First-principles data

With r2SCAN + spin-orbit coupling, we obtain for Bi$_{2}$CrZr$_{3}$Hf$_{3}$ (P$\bar{6}$2m, No. 189) a magnetocrystalline anisotropy constant of 0.16 MJ/m³, a MCA energy of 0.20 meV per magnetic atom and a magnetization due to electron spin of 0.15 T.
Calculations on NbFe4P2 (P42/mnm) with r2SCAN + spin-orbit coupling yield a magnetocrystalline anisotropy constant of 0.64 MJ/m³, a MCA energy of 0.085 meV per magnetic atom, a μ₀H_a of 1.3 T, a magnetic hardness parameter κ of 0.75, a theoretical limit of the magnetic energy product (BH)_max of 286 kJ/m³ and a magnetization due to electron spin of 1.20 T.